PBEsol predicts that ZnIn2 [Fm-3m] has a bulk modulus of 50 GPa. LDA predicts that a nanosheet of rhombohedral GeSe (1 layer) has an energy of cleavage of 0.6 J/m^2.